First-principles data

Q: What does r²SCAN-L give for CaPtN (P4/mmm, no. 123)?
A: The unit cell volume (3 atoms) is 49.82 Å³ and the volume per atom is 16.61 Å³.

Task: estimate the r²SCAN result for LiLuO₂ (Pca2₁, no. 29).
Answer: unit cell volume (Z = 4) 178.7 Å³ and volume per atom 11.17 Å³

Q: What does r²SCAN give for KAgMg₂F₆ (P4/mmm, no. 123)?
A: The volume of the conventional unit cell (Z = 1) is 122.8 Å³.

Q: What does GGA-PBEsol give for TiWRuAl2 (I4mm)?
A: The unit cell volume (10 atoms) is 146.0 Å³.

Task: estimate the r²SCAN+rVV10 result for Sc₄As₂S₃ (C2, no. 5).
Answer: volume of the unit cell 2246 Å³ and number of formula units Z 12

Task: estimate the HSE result for Pb₂ZnF₆ (P-3m1, no. 164).
Answer: cell volume 122.2 Å³, number of atoms in the cell 9 and volume per atom 13.58 Å³

Task: estimate the PBE+D3 result for In₄(P₂S₆)₃ (P2₁/c, no. 14).
Answer: unit-cell volume 1236 Å³, number of atoms in the cell 56 and volume per atom 22.08 Å³

Task: estimate the MACE-MPA-0 (machine-learned potential) result for CsAlO₂ (Fd-3m, no. 227).
Answer: cell volume V (Z = 8) 554.9 Å³ and volume per atom 17.34 Å³

Q: What does PET-OMat-S (machine-learned potential) give for Cd₂Pb₂SSe₂Te (Amm2, no. 38)?
A: The conventional cell volume is 569.0 Å³ and the number of formula units Z is 2.

Q: What does GGA-PBEsol give for Sr2Co3O5 (Cmmm) (remark: doubtful)?
A: The unit-cell volume (Z = 2) is 252.0 Å³.

Q: What does PET-OMAD-S (machine-learned potential) give for GaAl4As3Bi2 (R3m)?
A: The unit cell volume (hexagonal axes) is 783.3 Å³ and the number of formula units Z is 3.

Q: What does r²SCAN give for Mn₇SiSb₂ (I4mm, no. 107)?
A: The unit cell volume is 326.6 Å³ and the number of atoms in the cell is 20.

Task: estimate the PET-OMAD-S (machine-learned potential) result for BAl6Sb6As (R3m).
Answer: cell volume (hexagonal axes, Z = 3) 1115 Å³

Q: What does r²SCAN+U give for LiMn₃CrO₈ (R3m, no. 160)?
A: The conventional cell volume (hexagonal axes, Z = 3) is 406.8 Å³.

Task: estimate the rVV10 result for white P (P-1, no. 2).
Answer: unit-cell volume 621.1 Å³ and number of atoms in the cell 24

Q: What does PBEsol+D3 give for BaCaTe2 (P4/mmm)?
A: The conventional cell volume is 146.1 Å³ and the number of formula units Z is 1.